1. cubic Cd6Si2N (No. 225): r2SCAN-L unit cell volume 706.0 Å³, number of formula units Z 4
2. MgZrTeO6 (P321): r²SCAN unit cell volume (27 atoms) 314.0 Å³
3. Pd (Fm-3m): r2SCAN+rVV10 unit cell volume 58.78 Å³, number of atoms in the cell 4
4. monoclinic Cl3AsF6 (No. 13): r2SCAN+rVV10 unit cell volume 326.0 Å³, number of atoms in the cell 20
5. Ba2ScTaO6 (Pmm2): MACE-MPA-0+D3(BJ) (machine-learned potential) unit cell volume (Z = 1) 142.6 Å³, volume per atom 14.26 Å³
6. ilmenite-type VCuO3 (No. 148): BLYP unit cell volume (hexagonal axes) 321.3 Å³, number of atoms in the cell 30
7. Sc2AgAl (Cmcm): HISS unit cell volume (16 atoms) 318.0 Å³
8. Cd2Zn3O5 (R3m): LDA unit cell volume (hexagonal axes) 391.9 Å³, number of atoms in the cell 30, volume per atom 13.06 Å³